Crystal & Symmetry & Method & Result \\
\hline
rutile ferrous fluoride & P4$_{2}$/mnm, no. 136 & PBE & unit-cell volume 75.00 Å³; number of formula units Z 2; volume per atom 12.50 Å³ \\
HfZr2TiO8 & I-4 & r2SCAN+D3(BJ)-ATM & unit cell volume (24 atoms) 262.9 Å³; volume per atom 10.95 Å³ \\
HfAu$_{4}$Zn$_{5}$ intermetallic & P4/mmm, no. 123 & r2SCAN & cell volume 160.2 Å³; number of formula units Z 1; volume per atom 16.02 Å³ \\
ZnHg$_{2}$Cd$_{2}$Se$_{3}$S$_{2}$ & Cm, no. 8 & HSE06 & unit cell volume 529.8 Å³; number of formula units Z 2 \\
V$_{2}$PdLi intermetallic & P4/mmm, no. 123 & HSEsol & unit cell volume (Z = 1) 50.59 Å³ \\
HfNi$_{2}$Cu intermetallic & I$\bar{4}$m2, no. 119 & r2SCAN+rVV10 & unit cell volume 102.8 Å³; number of atoms in the cell 8 \\
Ba$_{2}$ThZrO$_{6}$ (barium thorium zirconium oxide) & C2/m, no. 12 & r2SCAN & unit cell volume (20 atoms) 330.8 Å³ \\
RbLaO$_{2}$ (rubidium lanthanum oxide) & R$\bar{3}$m, no. 166 & r2SCAN & unit cell volume (hexagonal axes, Z = 3) 237.2 Å³ \\
LuInGa$_{2}$O$_{6}$ (lutetium indium gallium oxide) & Pbca, no. 61 & r2SCAN & cell volume V 1039 Å³; number of atoms in the cell 80 \\
tetragonal tungsten disilicide & - & AM05 & conventional cell volume 79.65 Å³; number of atoms in the cell 6; volume per atom 13.28 Å³ \\
La$_{3}$Ni$_{8}$ intermetallic & P$\bar{4}$m2, no. 115 & r2SCAN & volume of the unit cell (11 atoms) 181.2 Å³ \\
CaSnF6 & R-3 & r2SCAN & unit cell volume (hexagonal axes) 409.4 Å³; number of formula units Z 3 \\